Calculated properties

r2SCAN run on La2NSeF (space group No. 12) finished: lattice vibrational entropy at 50 K = 18.5 J/(mol K), lattice vibrational entropy at 100 K = 54.5 J/(mol K), lattice vibrational entropy at 200 K = 114.0 J/(mol K), lattice vibrational entropy at 298 K = 156.5 J/(mol K), lattice vibrational entropy at 600 K = 239.0 J/(mol K), lattice vibrational entropy at 1000 K = 301.5 J/(mol K)
r2SCAN run on MgUB2O7 (space group Pbcm) finished: lattice vibrational entropy at 50 K = 15 J/(mol K), lattice vibrational entropy at 100 K = 52 J/(mol K), lattice vibrational entropy at 200 K = 126 J/(mol K), lattice vibrational entropy at 298 K = 189 J/(mol K), lattice vibrational entropy at 600 K = 333 J/(mol K), lattice vibrational entropy at 1000 K = 460 J/(mol K)
r2SCAN+rVV10 run on ZnBeTe2 (space group I-42d) finished: lattice vibrational entropy at 50 K = 18.4 J/(mol K), lattice vibrational entropy at 100 K = 50.4 J/(mol K), lattice vibrational entropy at 200 K = 98.8 J/(mol K), lattice vibrational entropy at 298 K = 133.2 J/(mol K), lattice vibrational entropy at 600 K = 198.8 J/(mol K), lattice vibrational entropy at 1000 K = 248.8 J/(mol K)
r2SCAN run on Rh2S3 (space group No. 167) finished: lattice vibrational entropy at 50 K = 5.0 J/(mol K), lattice vibrational entropy at 100 K = 24.0 J/(mol K), lattice vibrational entropy at 200 K = 71.5 J/(mol K), lattice vibrational entropy at 298 K = 111.0 J/(mol K), lattice vibrational entropy at 600 K = 191.0 J/(mol K), lattice vibrational entropy at 1000 K = 253.0 J/(mol K)